First-principles data

[DFT-r2SCAN] CoRuZnGe in F-43m: energy above the convex hull = 97 meV/atom, atomisation energy per atom = 4.19 eV/atom, D(EF) = 0.27 per eV per atom, bare Sommerfeld coefficient = 2.56 mJ/(mol K²), calculated density = 9.84 g cm⁻³
[PBEsol+DMFT] AuNiCo6In4 intermetallic in P3m1: Sommerfeld coefficient γ = 79.94 mJ/(mol K²)